[rev-vdW-DF2] Hf3 Se7 Ta1 Te1 in P3m1, No. 156: conventional cell volume (Z = 1) = 295.8 Å³, volume per atom = 24.65 Å³
[HSE06] SrZn4Ge3 in P4/mmm: conventional cell volume = 157.5 Å³, number of atoms in the cell = 8
[r²SCAN+D3(BJ)] Ag1 Mg1 Pd2 in P4/mmm, No. 123: conventional cell volume (4 atoms) = 61.90 Å³, volume per atom = 15.48 Å³
[PBE] Si3C2Ge in Imm2: conventional cell volume = 160.7 Å³, number of formula units Z = 2
[PET-MAD-S 1.6 (machine-learned potential)] fluorite-type copper dialuminide in Fm-3m, No. 225: conventional cell volume = 191.3 Å³, number of formula units Z = 4, volume per atom = 15.94 Å³
[revPBE] α-CsCl in Pm-3m: conventional cell volume = 82.10 Å³, number of formula units Z = 1
[r²SCAN] TiO2 in P3221: conventional cell volume (9 atoms) = 178.1 Å³
[PBEsol] F6 Li1 Te1 in Fm-3m, No. 225: conventional cell volume = 511.6 Å³, number of atoms in the cell = 32, volume per atom = 15.99 Å³
[r²SCAN+rVV10] Ba1 Cd1 F1 Sb1 in P4/nmm, No. 129: conventional cell volume = 203.9 Å³, number of atoms in the cell = 8
[r²SCAN+SOC] Au1 Mg2 Rh1 in Fm-3m, No. 225: conventional cell volume (Z = 4) = 251.8 Å³
[PBE] Cr1 V1 in P4/nmm, No. 129: conventional cell volume (4 atoms) = 49.56 Å³
[r²SCAN] B3 Ta1 in C2/m, No. 12: conventional cell volume (Z = 4) = 137.0 Å³, volume per atom = 8.560 Å³
[PBEsol] Al4 N1 P3 in Amm2, No. 38: conventional cell volume (16 atoms) = 279.8 Å³
[r²SCAN] strontium peroxide in I4/mmm, No. 139: conventional cell volume = 83.52 Å³, number of atoms in the cell = 6
[r²SCAN+U] As2 Ba1 Mo1 O8 in C2/m, No. 12: conventional cell volume = 363.4 Å³, number of atoms in the cell = 24
[r²SCAN] Si1 Te4 Zn2 in I-42m, No. 121: conventional cell volume = 427.1 Å³, number of atoms in the cell = 14, volume per atom = 30.51 Å³
[PBEsol] C1 Hf2 N1 in P4/nmm, No. 129: conventional cell volume = 94.72 Å³, number of formula units Z = 2
[PBEsol] Al1 Mg1 Sc2 in Fm-3m, No. 225: conventional cell volume = 323.7 Å³, number of formula units Z = 4
[revPBE] TaGe in F-43m: conventional cell volume (Z = 4) = 204.3 Å³
[r²SCAN+rVV10] O7 Ru1 V2 in Cmcm, No. 63: conventional cell volume (40 atoms) = 548.8 Å³
[r²SCAN+rVV10] Cu2 Hg1 S3 Se1 Si1 in Pmn21, No. 31: conventional cell volume (Z = 2) = 315.4 Å³
[HSE06] Ga5 Zr3 in Pmmm, No. 47: conventional cell volume (Z = 1) = 144.4 Å³
[PBE+D3(BJ)] ScSbSeTe2 in R3m: conventional cell volume (hexagonal axes, Z = 3) = 416.1 Å³, volume per atom = 27.74 Å³
[HISS] Ag2CoGeSe4 in Pmn21 (remark: not the ground state): conventional cell volume (Z = 2) = 396.5 Å³